DFT results

Li3MgHf12N16 (C2/m) by r²SCAN -> shear modulus 186 GPa, Young's modulus 447 GPa
BSeF (Amm2, no. 38) by HSE06+D3 -> lowest optical phonon frequency at Γ (imaginary shown as negative) 61.11 cm^-1
diindium triselenide (Cmc2_1, no. 36) by r2SCAN+rVV10 -> D_calc 5.94 g cm⁻³, signed distance to the hull of all other phases (positive above) -20 meV/atom, E_coh per atom 3.35 eV/atom; vs experiment: In2Se3 (orthorhombic): density 5.67 g/cm³; In2Se3 (phase not stated): cohesive energy 3.05 eV per atom (heats of formation)
tetragonal antiperovskite Li2HOCl, ultrathin sheet, number of layers: 5 by SevenNet-l3i5+D3(BJ) (machine-learned potential) -> cleaving energy 1.36 J/m²
ZnGdKTe3 (Cmcm, no. 63) by r2SCAN+rVV10 -> density-of-states mass of conduction electrons 1.7 m₀, electron effective density of states (Nc) at 300 K 5.8e+19 per cm³, ΔE to next CB (same spin) 0.02 eV, m_h* 0.51 m₀, hole density-of-states effective mass 0.88 m₀, N_V (300 K) 2.1e+19 per cm³
Ga4In3P3Sb4 (R3m, no. 160), uniaxial ε_[0001] = +2.25%, ε_⊥ = 0 by PET-MAD-S 1.6 (machine-learned potential) -> strain-induced change in total energy 4.691 meV/atom, axial stress under uniaxial loading (tensile positive) 2.394 GPa
Mg3HfTi2Ag6 (Cmmm), on the lattice of Mg3HfTi2Pd6 by PBEsol -> calculated E_g 0.00 eV
W3AlO8 (P-1, no. 2) by r2SCAN+U shifted to the HSE06 gap -> static refractive index n(0) 2.60, electronic contribution to the dielectric constant 6.75, optical constant n at 589 nm 2.79, optical anisotropy Δn in the long-wavelength limit 0.251, Δn(589 nm) 0.637, lowest photon energy with direct absorption coefficient α_dir ≥ 1 μm⁻¹ 1.19 eV
rock-salt PaN (100)/SiO2 (001) (P4_12_12) junction by r2SCAN+rVV10 -> shortest distance across the interface 2.26 Å, interface dipole barrier -3.11 eV
BeZnS2 (Pmn2_1, no. 31), for T = 600 K by r²SCAN -> phonon thermal conductivity in the a direction inside one 100 nm grain 6.2 W m-1 K-1, κ_L along b in a single 100 nm grain 3.6 W m-1 K-1, κ_L ∥ c (within one 100 nm grain) 4.0 W m-1 K-1
MgCl4 (R-3m) by r2SCAN+U, scaled to measurement -> Mn²⁺ emission energy (r2SCAN+U) 1.89 eV
R-3m Sb(0001) on Pbam Ca2SnO4(010) by r2SCAN+rVV10 (remark: this method failed a lab check: work of separation) -> work per unit area to separate the interface into two free surfaces 0.53 J/m²
Li2ZnGeS4 (I-42m) by vdW-DF-cx -> lowest optical phonon frequency at Γ (imaginary shown as negative) 94.15 cm^-1
Bi2Au6Sr (Immm, no. 71) by r²SCAN -> unscreened plasma energy of the conduction electrons 4.24 eV, lowest unscreened intraband plasma energy over electric-field directions 3.57 eV, lowest bulk plasmon energy 10.93 eV, −Re(ε)/Im(ε) at a wavelength of 633 nm 0.20, solar absorptance of an opaque sample 39 %, T_vis of a 10 nm film 22 %
BaLi2GeSe2S2 (C2, no. 5) by r²SCAN -> density-of-states mass of conduction electrons 0.44 m₀, electron effective density of states (Nc) at 300 K 7.3e+18 per cm³, E_CB2 − E_CB1 2.15 eV, m_h* 0.97 m₀, hole density-of-states effective mass 1.0 m₀, N_V (300 K) 2.5e+19 per cm³
MoCs3O3Cl3 (R3, no. 146) by HSE06 -> calculated E_g 4.76 eV